DFT results

Formula	Space group	Case	Functional	Result
Ti3AlC	Pm-3m	(110) surface, ending in half a plane of Ti over TiAlC	r2SCAN	tensile surface stress averaged over directions 1.6 N/m
delafossite GaAgO2	R-3m	(01-15) surface, outermost layer a half-occupied layer of Ag, subsurface O, from the bulk band edges	r2SCAN	surface ionization energy 4.96 eV
ZnC8O4F4·4H2O	P-1	-	r2SCAN+rVV10	bulk over shear modulus 1.94; longitudinal sound speed 4.65 km/s; transverse sound speed 2.57 km/s; mean sound speed 2.87 km/s; Debye temperature 407 K; minimum lattice thermal conductivity 1.2 W/(m K)
Sc3As2S	P-3m1	-	rSCAN	density of states within about 0.2 eV of the Fermi level 0.298 states/eV per atom